DFT results

r²SCAN+D3(BJ)-ATM gives Sc2TaNbO8 (Cmmm, orthorhombic) a unit cell volume of 283.4 Å³ and a number of formula units Z of 2.

rev-vdW-DF2 predicts that RbCd4P2Sb (R-3m, rhombohedral) has a conventional cell volume (hexagonal axes) of 675.8 Å³ and a number of atoms in the cell of 24.

r²SCAN predicts that Ni3Be2Si (P-3m1, trigonal) has a conventional cell volume (Z = 1) of 56.82 Å³.

r²SCAN+SOC predicts that Al4N2PAs (P3m1) has a volume of the unit cell of 123.7 Å³ and a number of atoms in the cell of 8.

r²SCAN predicts that MgZnSn2O6 (R3) has a unit cell volume (hexagonal axes, 30 atoms) of 340.5 Å³ and a volume per atom of 11.35 Å³.

r²SCAN gives Cs2Sn(IO3)6 (R-3, rhombohedral) a volume of the conventional unit cell (hexagonal axes, Z = 3) of 1415 Å³ and a volume per atom of 17.47 Å³.

r²SCAN predicts that Ba3Pt4Bi4 (Immm) has a cell volume V (Z = 2) of 645.7 Å³.

r²SCAN gives LiAgGa2S4 (I-42m, tetragonal) a cell volume V of 329.4 Å³, a number of atoms in the cell of 16 and a volume per atom of 20.59 Å³.

PET-MAD-S 1.6 (machine-learned potential) gives LaAgCuZn3 (Amm2, orthorhombic) a volume of the conventional unit cell of 213.4 Å³ and a number of atoms in the cell of 12.

PET-OMat-S (machine-learned potential) predicts that ZnNiP (I4/mmm, tetragonal) has a unit-cell volume (Z = 4) of 159.9 Å³.

r²SCAN gives Pt5Ag4B (Cm, monoclinic) a unit-cell volume of 609.6 Å³ and a number of atoms in the cell of 40.

SevenNet-0 (machine-learned potential) gives RbCoSe2 (C2/c, monoclinic) a cell volume (16 atoms) of 486.5 Å³.

r²SCAN+rVV10 predicts that Li2LaGaSe4 (I-42m, tetragonal) has a unit-cell volume of 362.2 Å³ and a number of formula units Z of 2.

r²SCAN predicts that SrRu2Te5 (Pmn21) has a unit cell volume of 484.8 Å³ and a number of formula units Z of 2.

HSE predicts that YPt2Al3 (P6/mmm, hexagonal) has a unit cell volume of 104.5 Å³ and a number of atoms in the cell of 6.

GGA-PBE gives TaGe (P63/mmc, hexagonal) a conventional cell volume (4 atoms) of 88.83 Å³.

r²SCAN+rVV10 predicts that Ca2HgZnSe4 (I-42m) has a unit cell volume of 478.6 Å³ and a number of formula units Z of 2.

r²SCAN predicts that RbTeO3 (Cc) has a cell volume V of 726.0 Å³, a number of formula units Z of 8 and a volume per atom of 18.15 Å³.

r²SCAN gives Sn2Si2CGe3 (R3m) a unit cell volume (hexagonal axes) of 529.3 Å³ and a number of atoms in the cell of 24.

r²SCAN gives Y8Rh7 (Pm-3m, cubic) a conventional cell volume (Z = 1) of 318.4 Å³.

r²SCAN gives TiPtS4 (I41md, tetragonal) a unit cell volume (24 atoms) of 457.6 Å³.

r²SCAN+U predicts that cobalt(IV) fluoride (CoF4) (P2/c, monoclinic) has a unit cell volume of 241.0 Å³ and a number of atoms in the cell of 20.

rev-vdW-DF2 gives graphite (carbon) (P63/mmc, hexagonal) a unit cell volume of 34.95 Å³, a number of atoms in the cell of 4 and a volume per atom of 8.737 Å³.

PET-OMat-S (machine-learned potential) gives Ca2SnTe3 (P-3m1, trigonal) a unit cell volume (Z = 1) of 198.8 Å³ and a volume per atom of 33.13 Å³.